First-principles data

r2SCAN + SOC gives electrons in Li4MoO5 (space group P-1) a Seebeck coefficient at 600 K (doping 1e+18 per cm³) of -790 μV/K, a Seebeck coefficient at 600 K (doping 1e+19 per cm³) of -591 μV/K, a Seebeck coefficient at 600 K (doping 1e+20 per cm³) of -393 μV/K and a Seebeck coefficient at 600 K (doping 1e+21 per cm³) of -194 μV/K. r2SCAN meta-GGA gives Li1 S3 Te1 Tl1 (space group Cmcm) a formation energy of -0.5 eV/atom. DFT (PBEsol) predicts that Ir1 Mo1 Ni3 Rh3 (space group P-4m2) has a volume of 13 Å³/atom. r2SCAN meta-GGA predicts that cubic SrTiO3 (space group Pm-3m) has an elastic constant C11 of 352 GPa, an elastic constant C33 of 352 GPa, an elastic constant C44 of 123 GPa and an elastic constant C66 of 123 GPa. Experimentally, it has a C11 of 318 GPa (cubic, single crystal, 298 K) and a C44 of 122 GPa (cubic perovskite).